Calculated properties

[DFT (r2SCAN)] molybdenum iridium boride (Mo₃IrB₃) (Cmcm, #63): cell volume (Z = 4) = 308.6 Å³
[DFT (r2SCAN)] intermetallic CaY₂Ru (P4/mmm, #123): cell volume (4 atoms) = 114.2 Å³, volume per atom = 28.55 Å³
[MACE-MPA-0 (machine-learned potential)] MoCrSiGe (P2₁, #4): cell volume = 114.8 Å³, number of formula units Z = 2, volume per atom = 14.35 Å³
[DFT (PBEsol)] gadolinium chromium germanide (GdCr₂Ge₂) (I4/mmm, #139): cell volume (10 atoms) = 169.1 Å³